First-principles data

Calculations on Cu4TiS4 (I-42m) with DFT (r2SCAN) (remark: signs depend on the cell's orientation) yield a r41^el of -5.20 pm/V and a r63^el of -5.17 pm/V.
With r²SCAN shifted to the HSE06 gap, we obtain for Ba2NF (R3m) a RI (long-wavelength limit) of 2.23, a high-frequency relative permittivity of 4.96, a n(589 nm) of 2.41, a long-wavelength birefringence of 0.041, a birefringence at a wavelength of 589 nm of 0.041 and a direct optical absorption onset E_onset at 1 μm⁻¹ of 2.51 eV.
With PET-OMat-S (machine-learned potential), we obtain for Sr4Sc4In3Ga (I4mm) a lowest optical phonon frequency at Γ (imaginary shown as negative) of 59.95 cm-1.
Calculations on Cu3CdTi4O12 (Im-3) with B3LYP yield a lattice parameter a of 7.437 Å. Experiment gives it a = 7.384 Å (ceramic).
Calculations on InLaTe2 (R3m) with DFT (PBEsol) yield an average electron effective mass of 0.51 m_e.
Calculations on a SnGeO3(110) slab (P21/c) (Sn termination above 2 O, from the bulk band edges) with r²SCAN+rVV10 yield a conduction band minimum below the vacuum level of 2.86 eV.
With DFT (r2SCAN), we obtain for InPSe3S (P1) a powder SHG coefficient of 48.6 pm/V, a largest second-harmonic generation d coefficient for all-parallel polarisations of 84.0 pm/V and a Miller coefficient of 0.324 pm/V.
Calculations on ordered Zr0.5Ti0.5Pd2 (Cmcm) with DFT (r2SCAN) yield a ΔHf of -0.66 eV atom⁻¹.
With DFT (r2SCAN), we obtain for a Ba2AlGe2(100) slab (C2/m) an electron work function of 2.28 eV.
With r²SCAN + spin-orbit coupling, we obtain for n-type carriers in Mo2TeSe2S (P3m1) (remark: The undoped crystal's own electrons and holes change the coefficient by 10 μV/K or more up to 10²⁰ per cm³ at 300 K, up to 10²⁰ at 600 K and up to 10²⁰ at 900 K, and the second set's often at heavier doping and lower temperature too. Those values, of which some even have their sign reversed, hang on the overlap, and on giving electrons and holes the same relaxation time. r2SCAN can close a real gap. HSE06 gives these bands no gap) a thermopower at 900 K for a doping level of 1e+18 cm⁻³ of 2 uV/K, a thermopower at 900 K for a doping level of 1e+19 cm⁻³ of 0 uV/K and a thermopower at 900 K for a doping level of 1e+20 cm⁻³ of -20 uV/K.
Calculations on Li7Ta11N16 (P2/c) with DFT (r2SCAN) yield a K0 of 221 GPa.
Calculations on Li3CmBi2 (P-3m1) with DFT (r2SCAN) yield a Cm 6d orbital occupancy per atom of 2.0, a Cm 5f orbital occupancy per atom of 7.1, an occupied Cm 5f band center relative to the Fermi level of -4.45 eV, a per-atom electron population of the occupied Bi(6s) states of 1.6, a barycentre of the filled part of the Bi 6s band referenced to the Fermi energy of -11.03 eV and a per-atom electron population of the occupied Bi(6p) states of 4.3.